DFT results

Calculations on Sr4(CN2)N2 in Pnma with r²SCAN+SOC (remark: The undoped crystal's own electrons and holes change the coefficient by 10 μV/K or more up to 10¹⁸ per cm³ at 900 K, and the second set's often at heavier doping and lower temperature too. Those values hang on the gap, and on giving electrons and holes the same relaxation time. r2SCAN usually makes a gap too narrow; The holes are so heavy that they may hop rather than move in bands, which the calculation assumes) yield a σ/τ (undoped, 900 K) of 0.0010 ×10¹⁸ per Ω m s.
With r²SCAN+SOC, we obtain for tetragonal Ag<sub>2</sub>CuVTe<sub>4</sub> in P-42m (remark: The undoped crystal's own electrons and holes change the coefficient by 10 μV/K or more up to 10¹⁸ per cm³ at 600 K and up to 10¹⁹ at 900 K, and the second set's often at heavier doping and lower temperature too. Those values hang on the gap, and on giving electrons and holes the same relaxation time. r2SCAN usually makes a gap too narrow) a ratio of a-axis electrical conductivity to relaxation time at 300 K without doping of 8.5e-05 ×10¹⁸ per Ω m s, a ratio of a-axis electrical conductivity to relaxation time at 600 K without doping of 0.060 ×10¹⁸ per Ω m s, a ratio of a-axis electrical conductivity to relaxation time at 900 K without doping of 0.66 ×10¹⁸ per Ω m s, an intrinsic σ/τ along c at 300 K of 4e-05 ×10¹⁸ per Ω m s, an intrinsic σ/τ along c at 600 K of 0.029 ×10¹⁸ per Ω m s and an intrinsic σ/τ along c at 900 K of 0.37 ×10¹⁸ per Ω m s.